Simulation summary

compound & method & unrelaxed work of adhesion [J/m^2] & height of the monolayer above the substrate surface [angstrom] & contact work function [eV] & vacuum-level shift ΔE_vac upon sheet adsorption [eV] \\
\hline
monolayer MoSSe (S side down) on NbC(100) & r2SCAN+rVV10 & 0.788 & 2.909 & 3.754 & 0.121 \\